Calculated properties

| formula | symmetry | measured | functional | remark | result |
|---|---|---|---|---|---|
| BaAgF4 | I4/mcm | - | HSE06 | - | electronic contribution to the dielectric constant 2.51; n 1.58; optical birefringence 0.066; normal-incidence reflectivity from ε∞ 0.051; electronic polarizability αe 8.47 Å³ per formula unit |
| silver dicyanamide (AgC2N3) | Pnma | - | r2SCAN and r2SCAN+rVV10 | has imaginary modes | electronic contribution to the dielectric constant 3.63; n 1.90; optical birefringence 0.594; normal-incidence reflectivity from ε∞ 0.097; electronic polarizability αe 9.18 Å³ per formula unit; highest LO frequency of the IR-active modes 2349 cm-1 |
| α-BBO (BBO) | - | refractive index 1.5534 (α, single crystal, at 532 nm, along c), size of the birefringence 0.15 (α, single crystal, at 266 nm) | HSE06 | - | electronic contribution to the dielectric constant 2.55; n 1.60; optical birefringence 0.118; normal-incidence reflectivity from ε∞ 0.053; electronic polarizability αe 8.09 Å³ per formula unit |
| HgZnS2 | Pmc21 | - | r2SCAN | - | electronic contribution to the dielectric constant 6.86; ionic contribution to the dielectric constant 6.56; n 2.62; optical birefringence 0.052; normal-incidence reflectivity from ε∞ 0.200; electronic polarizability αe 14.2 Å³ per formula unit |
| T′-Nd2CuO4 | I4/mmm | - | HSE06 | - | electronic contribution to the dielectric constant 4.72; n 2.17; optical birefringence 0.268; normal-incidence reflectivity from ε∞ 0.136; electronic polarizability αe 12.6 Å³ per formula unit |
| Ba3B2S6 | C2/c | - | HSE06 | - | electronic contribution to the dielectric constant 4.08; n 2.02; optical birefringence 0.147; normal-incidence reflectivity from ε∞ 0.114; electronic polarizability αe 34.9 Å³ per formula unit |
| linnaeite (tricobalt tetrasulfide) | - | - | HSE06 | - | electronic contribution to the dielectric constant 11.5; n 3.39; optical birefringence 0.000; normal-incidence reflectivity from ε∞ 0.296; electronic polarizability αe 19.6 Å³ per formula unit |
| Dy2Be2GeO7 | P-421m | - | r2SCAN | - | electronic contribution to the dielectric constant 3.55; ionic contribution to the dielectric constant 8.47; n 1.88; optical birefringence 0.042; normal-incidence reflectivity from ε∞ 0.094; electronic polarizability αe 14.3 Å³ per formula unit |
| bismuth pentafluoride (BiF5) | C2/c | - | r2SCAN and r2SCAN+rVV10 | - | electronic contribution to the dielectric constant 2.55; ionic contribution to the dielectric constant 4.20; n 1.60; optical birefringence 0.034; normal-incidence reflectivity from ε∞ 0.053; electronic polarizability αe 6.95 Å³ per formula unit |
| NaBa4Sb3O12 | Im-3m | - | revPBE | - | electronic contribution to the dielectric constant 4.41 |
| Ba3Pb2(BO3)3Br | C2221 | - | HSE06 | - | electronic contribution to the dielectric constant 3.55; n 1.88; optical birefringence 0.012; normal-incidence reflectivity from ε∞ 0.094; electronic polarizability αe 33.4 Å³ per formula unit |
| Al5As3S3 | Pmm2 | - | HSE06 | - | electronic contribution to the dielectric constant 5.96; n 2.44; optical birefringence 0.089; normal-incidence reflectivity from ε∞ 0.175; electronic polarizability αe 37.4 Å³ per formula unit |
| tritin octafluoride (Sn3F8) | P21/c | - | HSE06 | - | electronic contribution to the dielectric constant 2.85; n 1.69; optical birefringence 0.064; normal-incidence reflectivity from ε∞ 0.066; electronic polarizability αe 15.0 Å³ per formula unit |
| indium fluoride (InF3) | R-3c | refractive index 1.453 (at 589 nm, only one index listed) | HSE06 | - | electronic contribution to the dielectric constant 2.15; n 1.47; optical birefringence 0.015; normal-incidence reflectivity from ε∞ 0.036; electronic polarizability αe 3.91 Å³ per formula unit |
| RbNd2CuS4 | Cmcm | - | HSE06 | - | electronic contribution to the dielectric constant 5.44; n 2.33; optical birefringence 0.191; normal-incidence reflectivity from ε∞ 0.160; electronic polarizability αe 28.9 Å³ per formula unit |
| CaB3O3(OH)5·H2O | P-1 | refractive index 1.535 (meyerhofferite, at 589 nm, triclinic crystal) | HSE06 | - | electronic contribution to the dielectric constant 2.38; n 1.54; optical birefringence 0.058; normal-incidence reflectivity from ε∞ 0.046; electronic polarizability αe 12.6 Å³ per formula unit |
| calcium hafnium sulfide (CaHfS3) | Pnma | - | HSE06 | - | electronic contribution to the dielectric constant 6.94; n 2.64; optical birefringence 0.082; normal-incidence reflectivity from ε∞ 0.202; electronic polarizability αe 17.3 Å³ per formula unit |
| Rb2LiVO4 | Cmc21 | - | HSE06 | - | electronic contribution to the dielectric constant 2.70; n 1.64; optical birefringence 0.026; normal-incidence reflectivity from ε∞ 0.059; electronic polarizability αe 11.7 Å³ per formula unit |
| Pt2TeSe3 | C2/m | - | r2SCAN and r2SCAN+rVV10 | - | electronic contribution to the dielectric constant 15.8; ionic contribution to the dielectric constant 0.80; n 3.98; optical birefringence 1.166; normal-incidence reflectivity from ε∞ 0.358; electronic polarizability αe 28.9 Å³ per formula unit |
| Ni4CoO8 | C2/m | - | HSE06 | - | electronic contribution to the dielectric constant 7.07; lowest optical phonon frequency at Γ 146 cm-1; maximum phonon frequency ω_max at Γ (with NAC) 729 cm-1; average polar-mode frequency ⟨ω⟩ 296 cm-1; largest principal refractive index 3.04 |
| Y2VO5 | C2/c | - | r2SCAN+U and HSE06 | - | electronic contribution to the dielectric constant 3.79; ionic contribution to the dielectric constant 11.3; n 1.95; optical birefringence 0.077; normal-incidence reflectivity from ε∞ 0.103; electronic polarizability αe 12.9 Å³ per formula unit |
| HfNb3O6 | R-3 | - | r2SCAN | - | electronic contribution to the dielectric constant 6.16; ionic contribution to the dielectric constant 6.90; n 2.48; optical birefringence 0.060; normal-incidence reflectivity from ε∞ 0.181; electronic polarizability αe 21.1 Å³ per formula unit |
| Ba3SrRu2O9 | C2/c | - | r2SCAN and HSE06 | - | electronic contribution to the dielectric constant 4.45; ionic contribution to the dielectric constant 18.7; n 2.11; optical birefringence 0.095; normal-incidence reflectivity from ε∞ 0.127; electronic polarizability αe 29.8 Å³ per formula unit |
| magnesium hexafluorogermanate (MgGeF6) | R-3 | - | HSE06 | - | electronic contribution to the dielectric constant 1.96; n 1.40; optical birefringence 0.003; normal-incidence reflectivity from ε∞ 0.028; electronic polarizability αe 5.51 Å³ per formula unit |